Calculated properties

Q: What does PET-OMat-S (machine-learned potential) give for Al8N5P3 (space group P3m1)?
A: The unit cell volume is 221.0 Å³ and the number of atoms in the cell is 16.